First-principles data

cubic Laves phase NbCo2 by PET-OMat-S (machine-learned potential) -> unit cell volume 303.5 Å³, number of atoms in the cell 24, volume per atom 12.65 Å³
CrO3 (No. 40) by PBE+D3(BJ) -> conventional cell volume (16 atoms) 233.1 Å³
Zr3B4Se (No. 187) by PBEsol -> cell volume 97.28 Å³, number of atoms in the cell 8
Hf5Nb3 (P3m1) by r2SCAN -> unit cell volume 494.6 Å³, number of atoms in the cell 24
NaYW2O8 (No. 82) by PBEsol -> volume of the unit cell (24 atoms) 299.3 Å³, volume per atom 12.47 Å³
Pb2ZnNpO8 (No. 65) by r2SCAN -> volume of the conventional unit cell 324.7 Å³, number of formula units Z 2
Sc2BiO4Br (No. 123) by PBEsol -> cell volume V (8 atoms) 143.9 Å³
HgCdSTe (No. 156) by CHGNet 0.3.0 (machine-learned potential) -> volume of the unit cell 125.1 Å³, number of atoms in the cell 4
rhombohedral S (No. 148) by LAK -> unit-cell volume (hexagonal axes) 452.0 Å³, number of atoms in the cell 18
MoCd8Zn7Si16P32 (No. 82) by r2SCAN -> volume of the conventional unit cell 2578 Å³, number of formula units Z 2
YCu5Sn (Pnma) by PBEsol -> unit-cell volume (28 atoms) 417.2 Å³
Rh2CdH2 (No. 139) by r2SCAN -> unit cell volume 102.0 Å³, number of atoms in the cell 10, volume per atom 10.20 Å³
In2AgAu5O4 (Pm) by SevenNet-0 (machine-learned potential) -> unit cell volume 218.0 Å³, number of atoms in the cell 12, volume per atom 18.17 Å³
Mn4CoNi15 (No. 123) by MACE-MPA-0 (machine-learned potential) -> unit-cell volume (Z = 1) 227.1 Å³
BaZnO2 (P3121) by PBE -> unit-cell volume 208.8 Å³, number of atoms in the cell 12
anti-CdI2-type Ag2F by MACE-MPA-0 (machine-learned potential) -> unit cell volume (3 atoms) 46.13 Å³